Computed values

## HfTa₂P [No. 63]
DFT-r2SCAN results
mean Bader charge (Hf): 1.28 e
mean Bader charge (Ta): 0.28 e
mean Bader charge (P): -1.85 e